Compound  Symmetry  Theory  Result
Ba<sub>2</sub>HfSe<sub>6</sub>Zr  Fm-3m  r²SCAN+rVV10  electrons per atom (filled shells, Ba 5p) 6.0; band centre from the valence band top (filled shells, Ba 5p) -13.55 eV; electrons per atom (filled shells, Hf 5d) 2.8; electrons per atom (filled shells, Zr 4d) 2.8; electrons per atom (filled shells, Se 4p) 4.9; band centre from the valence band top (filled shells, Se 4p) -2.51 eV
CuLa<sub>4</sub>Ru<sub>2</sub>  Cm  r²SCAN  electrons per atom (filled shells, Cu 3d) 9.7; band centre from the Fermi level (filled shells, Cu 3d) -3.18 eV
C<sub>7</sub>H<sub>11</sub>NO<sub>4</sub>S  P-1  r²SCAN+rVV10  electrons per atom (filled shells, N 2p) 4.0; band centre from the valence band top (filled shells, N 2p) -7.09 eV; electrons per atom (filled shells, S 3p) 1.4; band centre from the valence band top (filled shells, S 3p) -6.30 eV
MgSn<sub>8</sub>Sr<sub>2</sub>  P4/mmm  r²SCAN  electrons per atom (filled shells, Sn 5s) 1.7; band centre from the Fermi level (filled shells, Sn 5s) -6.91 eV; electrons per atom (filled shells, Sn 5p) 2.7; band centre from the Fermi level (filled shells, Sn 5p) -2.57 eV
AgInSnSe4  Imma  r²SCAN+rVV10  electrons per atom (filled shells, Ag 4d) 9.8; band centre from the valence band top (filled shells, Ag 4d) -3.21 eV; electrons per atom (filled shells, In 5s) 1.0; band centre from the valence band top (filled shells, In 5s) -5.84 eV; electrons per atom (filled shells, In 5p) 1.6; electrons per atom (filled shells, Sn 5s) 1.3
Bi<sub>2</sub>Hf<sub>6</sub>V  P-62m  r²SCAN  electrons per atom (filled shells, Hf 5d) 3.1; band centre from the Fermi level (filled shells, Hf 5d) -1.91 eV; electrons per atom (filled shells, V 3d) 4.0; band centre from the Fermi level (filled shells, V 3d) -1.63 eV; electrons per atom (filled shells, Bi 6s) 1.5; band centre from the Fermi level (filled shells, Bi 6s) -12.10 eV
Mo4Fe3  P6/mmm  r²SCAN  electrons per atom (filled shells, Mo 4d) 5.3; band centre from the Fermi level (filled shells, Mo 4d) -2.67 eV; electrons per atom (filled shells, Fe 3d) 6.7; band centre from the Fermi level (filled shells, Fe 3d) -2.70 eV
Zn4B2O7  C2  r²SCAN  electrons per atom (filled shells, Zn 3d) 9.9; band centre from the valence band top (filled shells, Zn 3d) -4.64 eV; electrons per atom (filled shells, B 2p) 1.0; band centre from the valence band top (filled shells, B 2p) -5.18 eV; electrons per atom (filled shells, O 2p) 5.2; band centre from the valence band top (filled shells, O 2p) -3.56 eV
Sr2Pt4GaSi3  P-4m2  r²SCAN  electrons per atom (filled shells, Si 3p) 3.0; band centre from the Fermi level (filled shells, Si 3p) -3.80 eV
Cl<sub>6</sub>RuTl<sub>2</sub>  I4/mmm  r²SCAN+rVV10  electrons per atom (filled shells, Tl 6s) 2.0; band centre from the valence band top (filled shells, Tl 6s) -3.61 eV; electrons per atom (filled shells, Tl 6p) 0.7; electrons per atom (filled shells, Ru 4d) 6.3; band centre from the valence band top (filled shells, Ru 4d) -3.50 eV; electrons per atom (filled shells, Cl 3p) 5.3
LaMgPt  P-62m  r²SCAN  electrons per atom (filled shells, La 5d) 2.4; band centre from the Fermi level (filled shells, La 5d) -2.38 eV; electrons per atom (filled shells, La 4f) 0.2; band centre from the Fermi level (filled shells, La 4f) -2.15 eV; electrons per atom (filled shells, Pt 5d) 9.1; band centre from the Fermi level (filled shells, Pt 5d) -3.42 eV
BiHfSnO6  P42nm  r²SCAN  electrons per atom (filled shells, Sn 5s) 0.6; band centre from the Fermi level (filled shells, Sn 5s) -7.41 eV; electrons per atom (filled shells, Sn 5p) 0.8; band centre from the Fermi level (filled shells, Sn 5p) -4.99 eV; electrons per atom (filled shells, O 2p) 5.0; band centre from the Fermi level (filled shells, O 2p) -3.39 eV
CuLi<sub>2</sub>O<sub>7</sub>P<sub>2</sub>  C2/c  r²SCAN+U  electrons per atom (filled shells, Cu 3d) 9.2; band centre from the valence band top (filled shells, Cu 3d) -3.15 eV; electrons per atom (filled shells, P 3p) 1.1; band centre from the valence band top (filled shells, P 3p) -5.27 eV; electrons per atom (filled shells, O 2p) 5.1; band centre from the valence band top (filled shells, O 2p) -2.96 eV
Ba<sub>6</sub>I<sub>2</sub>STe<sub>3</sub>  C2/m  r²SCAN+rVV10  electrons per atom (filled shells, S 3p) 5.4; band centre from the Fermi level (filled shells, S 3p) -3.87 eV; electrons per atom (filled shells, I 5p) 5.7; band centre from the Fermi level (filled shells, I 5p) -5.65 eV
CoO<sub>6</sub>SeSr  C2  r²SCAN+U  electrons per atom (filled shells, Co 3d) 6.9; band centre from the valence band top (filled shells, Co 3d) -3.29 eV; electrons per atom (filled shells, Se 4p) 1.4; band centre from the valence band top (filled shells, Se 4p) -6.36 eV; electrons per atom (filled shells, O 2p) 4.9; band centre from the valence band top (filled shells, O 2p) -2.75 eV
YZrSbO6  P-31c  r²SCAN  electrons per atom (filled shells, Sb 5p) 1.0; band centre from the valence band top (filled shells, Sb 5p) -4.15 eV; electrons per atom (filled shells, O 2p) 5.0; band centre from the valence band top (filled shells, O 2p) -1.78 eV